First-principles data

We ran DFT-r2SCAN on CuCoSnS4 (Imma) (temperature: 300 K) and found that its lattice heat conductivity is 7.5 W/mK, its isotopically pure κph is 7.6 W/mK, its lattice thermal conductivity at a grain size of 100 nm is 3.5 W/mK, its lattice contribution to the thermal diffusivity is 3.6 mm²/s, its volumetric heat capacity at constant volume is 2.07 MJ/(m³ K) and its heat-capacity-weighted phonon–phonon linewidth in per cent of frequency is 1.7.
When the (001) surface of PbPo (Fm-3m) (16.4 Å film) is calculated with TASK, the E_vac − E_VBM is 4.48 eV.
We ran DFT-HSE06 on TlBaSCl (R3m) and found that its calculated bandgap energy is 3.44 eV.
When Ca2TiO(PO4)2 (Cc) is calculated with DFT-r2SCAN, the wavenumber ν̃ of the most intense IR line is 913 cm⁻¹, the intensity of the strongest infrared line is 1319 km/mol, the infrared intensity sum is 14238 km/mol and the ωLO,max is 1195 cm⁻¹.
We ran SevenNet-l3i5 (machine-learned potential) on NaAgF2 (C2/m) (remark: without LO-TO splitting) and found that its highest Γ-point phonon frequency is 420 cm⁻¹.
When LaRuPd2Ga4 (R-3m) is calculated with DFT-r2SCAN, the electronic DOS at the Fermi energy is 0.42 per eV per atom.
When a (1 0 0)-oriented surface of Hf2NiSi2 (P4/mbm) (film 6.1 angstroms in thickness) is calculated with DFT-PBEsol, the surface energy is 2.24 J/m2.
We ran DFT-r2SCAN on Au2CdPbS4 (Pmn2_1) and found that its hole effective mass (harmonic mean over directions) is 1.263 m_e.